We ran PBEsol on B3 magnesium sulfide and found that its mean lattice thermal conductivity at 300 K is 33.36 W/(m K) and its mean lattice thermal conductivity at 300 K with a single isotope of each element is 34.79 W/(m K).

When SnSi2 in I41/amd is calculated with PET-OMat-S (machine-learned potential), the mean lattice thermal conductivity at 300 K is 36.16 W/(m K), the lattice thermal conductivity across the c axis at 300 K is 42.07 W/(m K), the lattice thermal conductivity along the c axis at 300 K is 24.34 W/(m K) and the mean lattice thermal conductivity at 300 K with a single isotope of each element is 40.99 W/(m K).

We ran r2SCAN on MgCd2HgS4 in I-42m (remark: doubtful: two programs disagree under PBEsol) and found that its mean lattice thermal conductivity at 300 K is 2.557 W/(m K), its lattice thermal conductivity along the c axis at 300 K is 2.192 W/(m K) and its mean lattice thermal conductivity at 300 K with a single isotope of each element is 2.587 W/(m K).

Experiment gives YScO3 (cubic sesquioxide, Ia-3) a thermal conductivity of 4.1 W/(m K) (single crystal, undoped). When yttrium scandate in R32 is calculated with PET-OMat-S (machine-learned potential), the mean lattice thermal conductivity at 300 K is 6.382 W/(m K), the lattice thermal conductivity across the c axis at 300 K is 6.610 W/(m K), the lattice thermal conductivity along the c axis at 300 K is 5.925 W/(m K) and the mean lattice thermal conductivity at 300 K with a single isotope of each element is 6.383 W/(m K).

When beta-tellurium trioxide is calculated with PET-MAD-S 1.6 (machine-learned potential), the mean lattice thermal conductivity at 300 K is 60.60 W/(m K), the lattice thermal conductivity across the c axis at 300 K is 52.27 W/(m K), the lattice thermal conductivity along the c axis at 300 K is 77.27 W/(m K) and the mean lattice thermal conductivity at 300 K with a single isotope of each element is 63.12 W/(m K).

We ran PBEsol on magnesium cyanamide in R3̄m (remark: doubtful) and found that its mean lattice thermal conductivity at 300 K is 21.15 W/(m K), its lattice thermal conductivity along the c axis at 300 K is 22.99 W/(m K) and its mean lattice thermal conductivity at 300 K with a single isotope of each element is 21.75 W/(m K).

We ran r2SCAN on Mg₃ZnO₄ in Cmmm ((001) in-plane biaxial strain of -2%) and found that its mean lattice thermal conductivity at 300 K is 26.07 W/(m K) and its mean lattice thermal conductivity at 300 K with a single isotope of each element is 27.42 W/(m K).

In experiments on PbTiO3 (P4mm), the thermal conductivity is 2 W/(m K) (single crystal). When tetragonal PbTiO3 in P4mm is calculated with PBEsol, the mean lattice thermal conductivity at 300 K is 4.536 W/(m K), the lattice thermal conductivity across the c axis at 300 K is 5.248 W/(m K), the lattice thermal conductivity along the c axis at 300 K is 3.111 W/(m K) and the mean lattice thermal conductivity at 300 K with a single isotope of each element is 4.546 W/(m K).